Calculated properties

Q: What does r2SCAN+rVV10 give for hexagonal CrMoS4 [No. 187]?
A: The rms displacement along one axis at 0 K (Cr) is 0.040 Å, the rms displacement along one axis at 0 K (Mo) is 0.032 Å and the rms displacement along one axis at 0 K (S) is 0.046 Å.